{"compound": "cubic diamond (C)", "system": "Si_C–Si_C", "method": "r²SCAN", "relative energy of the most stable configuration found at 2.52 Å separation (q = 0, closest pair set to zero) [eV]": -3.20, "relative energy of the most stable configuration found at 2.95 Å separation (q = 0, closest pair set to zero) [eV]": -3.18, "relative energy of the most stable configuration found at 3.56 Å separation (q = 0, closest pair set to zero) [eV]": -3.03}